First-principles data

Crystal	Symmetry	Method	Largest e33 over all crystal orientations [C/m2]	d33,max [pC/N]	Largest shear piezoelectric strain constant [pC/N]	Hydrostatic piezoelectric coefficient dh [pC/N]	Minimum principal piezoelectric strain coefficient for a field along the polar axis [pC/N]	Highest e31,f of a substrate-clamped film [C/m2]
Sr2FeAl3O8	P21	DFT (r2SCAN)	1.03	10.8	11.82	7.2	-4.6	0.48